Simulation summary

| crystal | space group | method | mean atomic volume [Å³ per atom] |
|---|---|---|---|
| Ti2B3 | Cmcm, orthorhombic | PBEsol | 9 |